NaMg₂Au₄ (space group I4/mmm, tetragonal) was studied in r²SCAN, where its cell volume V (Z = 2) equals 268.7 Å³. Fe3Pb (space group P63/mmc) was studied in LDA, where its cell volume V (Z = 2) equals 108.8 Å³ and its volume per atom equals 13.60 Å³. Within r²SCAN+rVV10, HgBi₂F₈ (space group C2/m, monoclinic) is found to have a cell volume V of 329.4 Å³ and a number of formula units Z of 2. NiAuSn₈ (space group C222, orthorhombic) was studied in PBE, where its cell volume V (Z = 2) equals 497.8 Å³. Hf₂ZrTiO₈ (space group P4̄2m, tetragonal) was studied in PBE, where its cell volume V equals 130.2 Å³, its number of formula units Z equals 1 and its volume per atom equals 10.85 Å³. SiSn (space group Imm2, orthorhombic) was studied in PBE, where its cell volume V equals 336.9 Å³ and its number of formula units Z equals 6. lithium oxide (space group P4₂/mnm, tetragonal) was studied in optB88-vdW, where its cell volume V equals 59.28 Å³ and its number of atoms in the cell equals 6. zinc blende indium phosphide was studied in PBEsol, where its cell volume V (Z = 4) equals 202.2 Å³. Cu₂Ti₃O₈ (space group C2/m, monoclinic) was studied in r²SCAN+U, where its cell volume V (26 atoms) equals 284.7 Å³. Within PBEsol, Li₂PdH₂ (space group I4/mmm, tetragonal) is found to have a cell volume V (Z = 2) of 95.69 Å³ and a volume per atom of 9.569 Å³. Within GFN1-xTB (tight binding), zinc blende gallium nitride (space group F4̄3m, cubic) is found to have a cell volume V (8 atoms) of 103.3 Å³. Within PET-MAD-S 1.6 (machine-learned potential), BeZnO₂ (space group I4̄2d, tetragonal) is found to have a cell volume V of 143.8 Å³, a number of formula units Z of 4 and a volume per atom of 8.986 Å³. Ti₂PtAl₃ (space group P3m1, trigonal) was studied in HSE06, where its cell volume V equals 97.46 Å³ and its number of formula units Z equals 1. Within PET-MAD-S 1.6+D3(BJ) (machine-learned potential), YAlN₂ (space group P3m1, trigonal) is found to have a cell volume V of 56.67 Å³ and a number of atoms in the cell of 4. Within r²SCAN+rVV10, Cs4S7 (space group P1) is found to have a cell volume V of 371.1 Å³, a number of atoms in the cell of 11 and a volume per atom of 33.74 Å³. In4AsSb3 (space group I-42m) was studied in PBEsol, where its cell volume V equals 521.8 Å³ and its number of formula units Z equals 2. Within r²SCAN, W2AlB2 (space group P4/mbm) is found to have a cell volume V (10 atoms) of 108.4 Å³. Within rev-vdW-DF2, LaAl₂Ge₂ (space group P3̄m1, trigonal) is found to have a cell volume V of 115.2 Å³, a number of atoms in the cell of 5 and a volume per atom of 23.04 Å³. Zn₂ZrTiN₄ (space group Pc, monoclinic) was studied in HSE06+D3, where its cell volume V equals 198.2 Å³ and its number of formula units Z equals 2. Within LDA, titanium orthosilicate (space group Cmmm, orthorhombic) is found to have a cell volume V of 106.7 Å³ and a number of atoms in the cell of 12. Within PET-MAD-S 1.6+D3(BJ) (machine-learned potential), rutile zinc fluoride is found to have a cell volume V of 68.61 Å³, a number of atoms in the cell of 6 and a volume per atom of 11.43 Å³. Within PBE, Na3GdI6 (space group C2/m) is found to have a cell volume V (Z = 2) of 828.8 Å³. CoNi₂B₃ (space group C2/m, monoclinic) was studied in r²SCAN, where its cell volume V equals 187.3 Å³ and its number of formula units Z equals 4. Ta3Ga4 (space group Immm) was studied in HSE06, where its cell volume V equals 226.8 Å³ and its number of formula units Z equals 2.